Formula & Symmetry & Theory & Result \\
\hline
VNi & P4/mmm & r2SCAN meta-GGA & total magnetic moment per formula unit 0.00 μB \\
VMn2P & Fm-3m & r2SCAN meta-GGA & total magnetic moment 0.00 μB/formula unit \\